Calculated properties

r²SCAN predicts that Sr₂ZnGa₇ (P-4m2) has an electronic density of states at the Fermi level N(E_F) of 0.26 per eV per atom.
r²SCAN gives Sr3InAlSn2 (Imm2) an electronic density of states at the Fermi level N(E_F) of 0.28 per eV per atom.
r²SCAN predicts that SrZnC (C2/m) has an electronic density of states at the Fermi level N(E_F) of 0.40 per eV per atom.
r²SCAN gives Sr2InSi2 (Cmmm) an electronic density of states at the Fermi level N(E_F) of 0.40 per eV per atom.
r²SCAN gives Zr₂Ti₄Ga₃C₃ (C2/c) an electronic density of states at the Fermi level N(E_F) of 0.40 per eV per atom.
r²SCAN predicts that CaRh₂Al₃ (Cmcm) has an electronic density of states at the Fermi level N(E_F) of 0.38 per eV per atom.
r2SCAN+rVV10 gives Na₂ThPa₂Te₆ (C2/m) an electronic density of states at the Fermi level N(E_F) of 0.60 per eV per atom.
r2SCAN+rVV10 gives Ga₂SnBi (P2₁/m) an electronic density of states at the Fermi level N(E_F) of 0.43 per eV per atom.
r²SCAN predicts that ZrIrAs (Imm2) has an electronic density of states at the Fermi level N(E_F) of 0.33 per eV per atom.
r²SCAN gives Ag₅Au₄Sn (P-1) an electronic density of states at the Fermi level N(E_F) of 0.28 per eV per atom.
r²SCAN predicts that La₂Ru₂Al₃ (C2/m) has an electronic density of states at the Fermi level N(E_F) of 0.55 per eV per atom.
r²SCAN predicts that HfPt₂Zn₂ (Fddd) has an electronic density of states at the Fermi level N(E_F) of 0.16 per eV per atom.